r2SCAN meta-GGA run on Pd2PtY3 (P21/m) finished: bulk elastic modulus = 97 GPa